[r²SCAN+rVV10] orthorhombic FrCsPdBr4 (francium cesium palladium bromide) [Pmmm]: volume of the unit cell (7 atoms) = 292.7 Å³
[rVV10] hexagonal WSeTe [P63mc]: unit cell volume = 143.0 Å³, number of formula units Z = 2
[SevenNet-0 (machine-learned potential)] monoclinic Pd3Bi2S2 (palladium bismuth sulfide) [C2/m]: unit-cell volume = 603.1 Å³, number of formula units Z = 4
[mBEEF] B4NP2As [Pmm2]: cell volume (8 atoms) = 84.28 Å³, volume per atom = 10.53 Å³
[DFT-PBE] rock salt AlN: volume of the unit cell (8 atoms) = 67.43 Å³, volume per atom = 8.429 Å³
[GFN1-xTB (tight binding)] orthorhombic CaTi2O4 (calcium titanium oxide) [Cmcm]: unit cell volume = 209.2 Å³, number of formula units Z = 4
[PBE+U] cubic NaIn2CrF6 (sodium indium chromium fluoride) [Fm-3m]: unit cell volume = 632.8 Å³, number of formula units Z = 4
[DFT (r2SCAN)] orthorhombic MgZnF4 (magnesium zinc fluoride) [Cmmm]: volume of the conventional unit cell = 134.4 Å³, number of formula units Z = 2
[DFT-PBEsol] hexagonal VB2 (vanadium boride) [P63/mmc]: volume of the unit cell (12 atoms) = 98.73 Å³
[hybrid DFT (HSE06)] tetragonal Sc2ZrGaC (scandium zirconium gallium carbide) [P4/mmm]: cell volume (Z = 1) = 88.89 Å³, volume per atom = 17.78 Å³
[DFT-PBE] orthorhombic InGaPSb [P2221]: volume of the conventional unit cell = 224.8 Å³, number of formula units Z = 2
[DFT (r2SCAN)] Mn2CoNi9 [P4/mmm]: cell volume (12 atoms) = 132.4 Å³
[PET-OMat-S (machine-learned potential)] monoclinic HgZnGaSb2 (mercury zinc gallium antimonide) [P2/m]: volume of the conventional unit cell = 136.5 Å³, number of formula units Z = 1
[DFT-PBEsol] tetragonal Yb4Bi2O (ytterbium bismuth oxide) [I4/mmm]: unit cell volume = 338.8 Å³, number of formula units Z = 2
[DFT (r2SCAN)] GaSbO4 [I41md]: conventional cell volume (24 atoms) = 259.2 Å³, volume per atom = 10.80 Å³
[DFT (r2SCAN)] tetragonal Ni4CuAl3 intermetallic [P4/mmm]: conventional cell volume = 92.00 Å³, number of formula units Z = 1, volume per atom = 11.50 Å³
[r²SCAN+rVV10] Cs3PdCl6 [P21/c]: conventional cell volume (Z = 2) = 678.6 Å³
[MACE-MPA-0+D3(BJ) (machine-learned potential)] PbAl2SnO6 [Imm2]: unit cell volume = 218.0 Å³, number of atoms in the cell = 20
[GAM] tetragonal RhIrCu6 intermetallic [P4/mmm]: unit-cell volume (8 atoms) = 104.2 Å³
[DFT-PBEsol] orthorhombic ScTaNi4Ga2 intermetallic [Amm2]: volume of the conventional unit cell (Z = 2) = 217.4 Å³, volume per atom = 13.59 Å³
[DFT-PBE] orthorhombic LaTi3Bi4 intermetallic [Fmmm]: cell volume (Z = 8) = 1591 Å³, volume per atom = 24.86 Å³
[SevenNet-l3i5+D3(BJ) (machine-learned potential)] monoclinic ZnHg5S6 (zinc mercury sulfide) [Pm]: volume of the conventional unit cell (12 atoms) = 297.6 Å³
[MACE-MPA-0 (machine-learned potential)] rhombohedral LaAu3Al7 intermetallic [R-3c]: unit cell volume (hexagonal axes, 66 atoms) = 1239 Å³, volume per atom = 18.78 Å³
[MACE-MPA-0 (machine-learned potential)] hexagonal TaN (tantalum nitride) [P-62m]: volume of the unit cell = 66.97 Å³, number of atoms in the cell = 6
[EAM (force field)] orthorhombic FeCo4Pd2Pt3 intermetallic [Pmm2]: conventional cell volume (Z = 1) = 129.5 Å³
[DFT (r2SCAN)] cubic NbCoGe (niobium cobalt germanide) [F-43m]: cell volume (12 atoms) = 182.3 Å³
[MACE-MPA-0 (machine-learned potential)] trigonal BeZnTe2 (beryllium zinc telluride) [P3m1]: conventional cell volume = 105.3 Å³, number of formula units Z = 1
[rSCAN] Pb2CdSe2Te [P-3m1]: cell volume = 172.4 Å³, number of formula units Z = 1
[DFT (r2SCAN)] hexagonal Lu3Ru11B4 (lutetium ruthenium boride) [P6/mmm]: volume of the unit cell (18 atoms) = 254.7 Å³
[DFT (LDA)] MgLu2SnO6 [R-3]: unit cell volume (hexagonal axes, 30 atoms) = 361.1 Å³
[r²SCAN+rVV10] triclinic MnCu4C2S2 [P1]: conventional cell volume (72 atoms) = 1014 Å³
[DFT-PBEsol] cubic SrGeO3 [Pm-3m]: conventional cell volume (5 atoms) = 55.03 Å³, volume per atom = 11.01 Å³